{"compound": "Zr5BSn3", "space_group": "P63/mcm", "system": "-0.5% uniaxial strain along [1-100]", "method": "PET-OMat-S (machine-learned potential)", "volume [Å³ per atom]": 20.5}
{"compound": "Ti4FeIr3", "space_group": "I4/mmm", "method": "r²SCAN", "field gradient Vzz (Ti) [×10²¹ V/m²]": 0.62, "field gradient's asymmetry (Ti)": 0.76, "quadrupole coupling size (Ti) [MHz]": 3.70, "highest NQR line (Ti) [MHz]": 0.744, "field gradient Vzz (Fe) [×10²¹ V/m²]": -1.58, "field gradient's asymmetry (Fe)": 0.06}
{"compound": "Rb2ZnBr4", "space_group": "Pnma", "method": "r2SCAN+SOC", "valence spin splitting [meV]": 0.00, "valence spin splitting coefficient α [eV Å]": 0.00, "conduction spin splitting [meV]": 0.00, "conduction spin splitting coefficient α [eV Å]": 0.00}
{"compound": "KNaSe", "space_group": "Pnma", "method": "r2SCAN+rVV10", "density [g/cm³]": 2.85, "energy above competing phases [meV/atom]": -44, "cohesive energy [eV/atom]": 2.90}
{"compound": "WC-type HfS", "system": "(10-10) surface plane", "method": "r²SCAN", "adsorption energy of whole CH4 in r2SCAN [eV]": -0.33}
{"compound": "glassy Si0.41B0.29Ca0.16Y0.14O1.625", "method": "r2SCAN+rVV10", "remark": "a learned potential made the glass", "density [g/cm³]": 2.85}
{"compound": "K2Sn2S5", "space_group": "C2/c", "method": "r2SCAN+rVV10", "formation energy [eV per atom]": -0.93}
{"compound": "C6H8Na2O11S2", "space_group": "P-1", "method": "r2SCAN+rVV10", "hole mass (along a) [m_e]": 2.3, "hole mass (at 19° from the normal to the ac plane) [m_e]": 38}
{"compound": "TlBS2", "space_group": "R-3m", "method": "r²SCAN", "mean Bader basin volume (Tl) [Å³]": 30.9, "mean Bader basin volume (B) [Å³]": 3.7, "mean Bader basin volume (S) [Å³]": 25.4}
{"compound": "BiPtIr2O6", "space_group": "Cmmm", "method": "r²SCAN", "shear modulus [GPa]": 79, "Young's modulus [GPa]": 212}
{"compound": "ZrFeAl", "space_group": "Amm2", "method": "r²SCAN", "states at the Fermi level per eV per atom of its element (Zr 4d)": 0.89, "states at the Fermi level per eV per atom of its element (Fe 3d)": 0.60, "states at the Fermi level per eV per atom of its element (Al 3p)": 0.22}
{"compound": "B-Ta2O5", "space_group": "C2/c", "system": "Cr on Ta's site", "method": "r2SCAN with HSE06 band edges", "zero phonon line (electron capture at charge -1) [eV]": 2.43, "relaxation energy (electron capture at charge -1) [eV]": 1.11, "mean phonon energy (electron capture at charge -1) [meV]": 82, "lower bound on the Huang Rhys factor (electron capture at charge -1)": 13.6, "classical barrier to nonradiative capture (electron capture at charge -1) [eV]": 0.39, "emission peak if radiative (electron capture at charge -1) [eV]": 1.32}
{"compound": "KErO2", "space_group": "R-3m", "method": "r²SCAN", "isochoric specific heat at 298 K [J/(g K)]": 0.359}
{"compound": "CrMnB2", "space_group": "Amm2", "method": "r²SCAN", "volume [Å³ per atom]": 8.4}
{"compound": "Na2PdSnF8", "space_group": "P-1", "method": "r²SCAN", "formation energy [eV per atom]": -2.50}
{"compound": "Ti2IrZn2", "space_group": "Cmmm", "method": "r²SCAN", "resistivity times mean free path along worst axis [×10⁻¹⁶ Ω m²]": 32.4}
{"compound": "HfTiIr", "space_group": "Imma", "method": "GAM", "density of states within about 0.4 eV of the Fermi level [states/eV per atom]": 0.765}
{"compound": "Cd6Te5Se", "space_group": "Cm", "system": "biaxially strained by +2.25% in the (010) plane", "method": "MACE-MPA-0 (machine-learned potential)", "lowest optical phonon at the zone centre (negative if imaginary) [cm⁻¹]": 27.20}
{"compound": "ordered Mg0.75Hg0.25S", "space_group": "Pmn21", "system": "Mg vacancy (V_Mg), crystallographic site 4b, atomic coordinates (0.25, 0.67, 0.0)", "method": "r2SCAN with HSE06 band edges", "remark": "further charges may be stable", "zero phonon line (electron capture at charge -1) [eV]": 1.46, "relaxation energy (electron capture at charge -1) [eV]": 0.70, "mean phonon energy (electron capture at charge -1) [meV]": 28, "lower bound on the Huang Rhys factor (electron capture at charge -1)": 25.2, "classical barrier to nonradiative capture (electron capture at charge -1) [eV]": 0.20, "emission peak if radiative (electron capture at charge -1) [eV]": 0.75}
{"compound": "murdochite-type Ni6MnO8", "space_group": "Fm-3m", "system": "double counting: following, bands: r2scan, kelvin: 600", "method": "r2SCAN+DMFT at 600 K with no U on the anions", "magnetic ions' share of the states at the poorer edge of the gap by DMFT, taken as 0 if there is no gap or a wide band sets it [%]": 2}
{"compound": "NaSi3As3", "space_group": "Pbam", "method": "HSE06", "theoretical least direct gap [eV]": 2.05, "theoretical band gap with spin-orbit coupling [eV]": 2.01}
{"compound": "P4/nmm LaOF(001) on Fm-3m ZrN(100)", "method": "r2SCAN+rVV10", "remark": "this method missed its lab check", "static permittivity of the film's bulk crystal along the normal": 10.7, "electronic permittivity of the film's bulk crystal along the normal": 3.15}
{"compound": "V3Si/Ge(110) Schottky contact", "method": "r²SCAN", "interface energy [J/m²]": 0.843}
{"compound": "BaRh2In2", "space_group": "C2/m", "method": "r²SCAN", "formation energy [eV per atom]": -0.49}